Calculated properties

Calculations on perovskite KNiF3 (space group Pm-3m) with r2SCAN+U yield a mean phonon frequency (K) of 134 cm-1, a mean phonon frequency (Ni) of 242 cm-1 and a mean phonon frequency (F) of 268 cm-1.
Calculations on Ti5Mn4Ir (space group P4/mmm) with r²SCAN yield a mean Bader basin volume (Ti) of 9.9 Å³, a mean Bader basin volume (Mn) of 16.7 Å³ and a mean Bader basin volume (Ir) of 21.1 Å³.
Calculations on holes in ordered CuIn0.5Ga0.5Te2 (space group I-42m) with HSE06 + spin-orbit coupling yield a Seebeck coefficient at 600 K (doping 1e+18 per cm³) of 516 μV/K, a Seebeck coefficient at 600 K (doping 1e+19 per cm³) of 330 μV/K, a Seebeck coefficient at 600 K (doping 1e+20 per cm³) of 155 μV/K and a Seebeck coefficient at 600 K (doping 1e+21 per cm³) of 56 μV/K.
Calculations on WRh6Pt (space group C2/m) with r²SCAN yield a resistivity times mean free path along worst axis of 8.18 ×10⁻¹⁶ Ω m².
Calculations on BaMg2Ga2N4 (space group Cm) (at 600 K) with r²SCAN yield a lattice thermal conductivity (a) of 3.6 W/(m K), a lattice thermal conductivity (b) of 5.5 W/(m K) and a lattice thermal conductivity (c) of 3.2 W/(m K).
Calculations on Si2GeC (space group Cm) with GFN1-xTB (tight binding) yield an energy of mixing from SiC and SiGe in the P63mc structure of 80.96 meV/atom.
Calculations on KRuIO6 (space group P312) with r²SCAN yield an energy of formation of -0.93 eV/atom.
Calculations on TiAgZnGa (space group P4mm) with PBEsol yield a bulk modulus of 119 GPa.